Calculated properties

DFT-PBEsol gives Ta3Co3Cu4 in No. 156 a crystal density of 12.07 g/cm3, an average nearest-neighbor distance of 2.559 angstrom, a lattice constant a of 2.687 angstrom, a length of lattice vector c of 21.43 angstrom and a mean Ta-site bond distance (CN = 12) of 2.722 angstrom.
DFT (r2SCAN) gives ScPdIn in No. 189 an average QTAIM atomic volume of Sc of 11.8 Å³, an average QTAIM atomic volume of Pd of 24.0 Å³ and an average QTAIM atomic volume of In of 22.3 Å³.
DFT (r2SCAN) predicts that LaMnNiGe2 in No. 119 has a ρλ along the worst axis of 25.0 ×10⁻¹⁶ Ω m² and a degree of spin polarization of the current of 80 %.
r2SCAN+rVV10 gives Nb2V in No. 139 a r2SCAN+rVV10 work of adhesion to MgO(001) of 0.78 J/m2, an interfacial energy with MgO(001) (r2SCAN+rVV10) of 3.10 J/m2 and a wetting ratio with the (001) surface of MgO calculated using r2SCAN with rVV10 nonlocal correlation of 0.15.
r2SCAN+rVV10 gives alphaII-VO(PO4) (600 K) a v_median of heat carriers along the axis of smallest κ of 1.9 km/s and a median lifetime of the phonons responsible for heat conduction along the hardest heat-flow direction of 5.6 ps.
r2SCAN+rVV10 predicts that LaIrRhPt3 in No. 74 has a density of states within about 0.4 eV of the Fermi energy of 0.689 states/eV per atom.
DFT (r2SCAN) gives Ba2Sr2Ca3 in No. 166 an electric field gradient Vzz at Ba of -1.20 ×10²¹ V/m², an asymmetry parameter η of the Ba EFG tensor of 0.00, a Ba NQCC (absolute value) of 6.87 MHz, a Ba NQR frequency ν_NQR (highest line) of 3.44 MHz, an electric field gradient Vzz at Sr of 1.93 ×10²¹ V/m² and an asymmetry parameter η of the Sr EFG tensor of 0.00.
vdW-DF3-opt2 gives Mn3Si in Fm-3m (remark: in its own antiferromagnetic order) a total magnetic moment per atom of 0.0 μ_B/atom.